[PBE0] Zn2MoO4(SeO3) (space group P21): unit-cell volume = 316.1 Å³, number of atoms in the cell = 22
[PBEsol] Mo3Pt5 (space group Pmm2): unit-cell volume = 120.2 Å³, number of formula units Z = 1